Computed values

monoclinic LaPbHfAs3 (P21/m) by DFT (PBEsol) → density ρ 8.723 g/cm³, average distance from each atom to its closest neighbor 2.741 Å, cell parameter a 8.002 Å, unit-cell edge length b 3.931 Å, unit-cell edge length c 9.591 Å, interaxial angle β in the conventional cell 109.0 °
tetragonal FeRuO4 (I41md) by r²SCAN+U → density ρ 5.81 g/cm³, E_hull (compound itself excluded from the hull) -15 meV atom⁻¹